DFT results

CCs3NiO5 (P-1) | r2SCAN+U | energy of formation: -1.62 eV per atom
samarium nitride (Fm-3m) | DFT (r2SCAN) | energy of formation: -1.73 eV per atom [experimental value: formation enthalpy -330 kJ/mol (rock salt)]
BrHLu (R-3m) | r2SCAN+rVV10 | energy of formation: -1.36 eV per atom
CuGeO3 (P21/c) | DFT (r2SCAN) | energy of formation: -1.32 eV per atom
CdMn3S4 (I-42m) | DFT (r2SCAN) | energy of formation: -1.03 eV per atom
Cs2GeSTe2 (P-1) | r2SCAN+rVV10 | energy of formation: -0.92 eV per atom
Al2CaP2 (R-3m) | DFT (r2SCAN) | energy of formation: -0.89 eV per atom
AuLiSn (P63/mmc) | DFT (r2SCAN) | energy of formation: -0.45 eV per atom
AlCa2Si2 (P4/mbm) | DFT (r2SCAN) | energy of formation: -0.46 eV per atom
Cl3Cr2Cs2F3 (Cc) | r2SCAN+U+rVV10 | energy of formation: -2.28 eV per atom
Li2MnO6W (R3) | DFT (r2SCAN) | energy of formation: -2.26 eV per atom
Hg2SnSe4 (Pc) | r2SCAN+rVV10 | energy of formation: -0.32 eV per atom
Li2P2Ti (I-42d) | r2SCAN+rVV10 | energy of formation: -0.72 eV per atom
Pd2Si4Y3Zn2 (C2/m) | DFT (r2SCAN) | energy of formation: -0.85 eV per atom
CaP2Sn (I-42d) | DFT (r2SCAN) | energy of formation: -0.60 eV per atom
alpha-tin monosulfide (Pnma) | DFT (r2SCAN) | energy of formation: -0.49 eV per atom [experimental value: formation enthalpy -100 kJ/mol (298 K)]
Bi6Se5Te (P3m1) | PBE+D3 (remark: doubtful: it includes the strain energy of another functional's geometry) | energy of formation: -0.33 eV per atom
AlBCs2S4 (Fddd) | r2SCAN+rVV10 | energy of formation: -1.25 eV per atom
AuInSr (Pnma) | DFT (PBE) | energy of formation: -0.66 eV per atom
Cu2MgZr (P4/mmm), treated as non-magnetic | DFT (r2SCAN) | energy of formation: -0.06 eV per atom
AgI3Pb (C2/m) | r2SCAN+rVV10 | energy of formation: -0.52 eV per atom
tantalum nitride (I41md) | MACE-MPA-0 (machine-learned potential) | energy of formation: -0.99 eV per atom [experimental value: TaN (hexagonal): formation enthalpy -251 kJ/mol (298 K)]
AuCl4In (C2/c) | DFT (r2SCAN) | energy of formation: -1.01 eV per atom
cadmium telluride (P63/mmc) | DFT (PBEsol) | energy of formation: -0.22 eV per atom [experimental value: CdTe (F-43m): formation enthalpy -24.3 kcal/mol (298 K)]